DFT results

Within r2SCAN+U, Sc<sub>2</sub>AlCrO<sub>6</sub> (space group R3, No. 146) is found to have an elastic modulus c<sub>15</sub> of -12.3 GPa.
Within DFT (r2SCAN), Mn<sub>5</sub>Ir (space group Cmmm, No. 65) is found to have an elastic modulus c<sub>11</sub> of 178 GPa, an elastic modulus c<sub>12</sub> of 93.3 GPa, an elastic modulus c<sub>13</sub> of 55.7 GPa, an elastic modulus c<sub>22</sub> of 176 GPa, an elastic modulus c<sub>23</sub> of 80.7 GPa and an elastic modulus c<sub>33</sub> of 164 GPa.
Within r2SCAN+rVV10, C8H8AgN3O3 (space group P-1) is found to have an elastic modulus c<sub>11</sub> of 24.0 GPa, an elastic modulus c<sub>12</sub> of 11.1 GPa, an elastic modulus c<sub>13</sub> of 19.1 GPa, an elastic modulus c<sub>22</sub> of 38.3 GPa, an elastic modulus c<sub>23</sub> of 24.9 GPa and an elastic modulus c<sub>33</sub> of 50.2 GPa.
Within DFT (r2SCAN), Y<sub>2</sub>PdCu<sub>3</sub>Ga<sub>4</sub> (space group P-4m2, No. 115) is found to have an elastic modulus c<sub>11</sub> of 150 GPa, an elastic modulus c<sub>12</sub> of 67.2 GPa, an elastic modulus c<sub>13</sub> of 98.6 GPa, an elastic modulus c<sub>33</sub> of 142 GPa, an elastic modulus c<sub>44</sub> of 51.2 GPa and an elastic modulus c<sub>66</sub> of 42.1 GPa.